Calculated properties

Pt₂Rh₅Co₂ (C2/m, No. 12) by DFT-r2SCAN → Co spin moment magnitude (with SOC) 2.26 μB, Pt spin moment magnitude (with SOC) 0.28 μB, total spin magnetic moment with spin-orbit coupling 7.57 μB per formula unit
NpBeBa₂Se₅ (Cmc2₁, No. 36) by r2SCAN+rVV10 → Np spin moment magnitude (with SOC) 2.87 μB
NpMgO₄ (Cmmm, No. 65) by DFT-r2SCAN → Np spin moment magnitude (with SOC) 0.85 μB
Rb₂Np₃O₁₄Te₂ (P1̄, No. 2) by r2SCAN+U → Np spin moment magnitude (with SOC) 0.75 μB
Co₂Te₅ (C2/c, No. 15) by DFT-r2SCAN → Co spin moment magnitude (with SOC) 0.72 μB, total spin magnetic moment with spin-orbit coupling 0.99 μB per formula unit
NaSrPuCl6 (P-31c) by r2SCAN+U → Pu spin moment magnitude (with SOC) 4.56 μB, total spin magnetic moment with spin-orbit coupling 4.86 μB per formula unit
CrCo₂TlCl₈ (R3̄, No. 148) by r2SCAN+U+rVV10 → Co spin moment magnitude (with SOC) 2.55 μB, Cr spin moment magnitude (with SOC) 2.71 μB, total spin magnetic moment with spin-orbit coupling 3.00 μB per formula unit
UInCsBr₆ (P3̄1c, No. 163) by r2SCAN+U → U spin moment magnitude (with SOC) 1.86 μB, total spin magnetic moment with spin-orbit coupling 1.90 μB per formula unit
FeTlF₃ (Cmmm, No. 65) by r2SCAN+U → Fe spin moment magnitude (with SOC) 3.49 μB
Ra2Cr2Ti4O13 (C2/m) by r2SCAN+U → Cr spin moment magnitude (with SOC) 2.36 μB
Pu₂PaK₃Se₆ (C2/m, No. 12) by r2SCAN+rVV10 → Pa spin moment magnitude (with SOC) 1.01 μB, Pu spin moment magnitude (with SOC) 4.89 μB, total spin magnetic moment with spin-orbit coupling 11.61 μB per formula unit
PtMn₂Ta (P4/mmm, No. 123) by DFT-r2SCAN → Ta spin moment magnitude (with SOC) 0.88 μB, Mn spin moment magnitude (with SOC) 3.13 μB, total spin magnetic moment with spin-orbit coupling 4.97 μB per formula unit
TaMnCo4 (F-43m) by DFT-r2SCAN → Ta spin moment magnitude (with SOC) 0.46 μB, Mn spin moment magnitude (with SOC) 3.59 μB, Co spin moment magnitude (with SOC) 1.67 μB, total spin magnetic moment with spin-orbit coupling 9.11 μB per formula unit
U₂AsON (P3m1, No. 156) by DFT-r2SCAN → U spin moment magnitude (with SOC) 1.50 μB, total spin magnetic moment with spin-orbit coupling 3.72 μB per formula unit
IrEuRbH₆ (F4̄3m, No. 216) by DFT-r2SCAN → Eu spin moment magnitude (with SOC) 6.83 μB, total spin magnetic moment with spin-orbit coupling 6.98 μB per formula unit
K2CrPu3O12 (Cm) by r2SCAN+U → Cr spin moment magnitude (with SOC) 2.25 μB, O spin moment magnitude (with SOC) 0.11 μB, total spin magnetic moment with spin-orbit coupling 7.82 μB per formula unit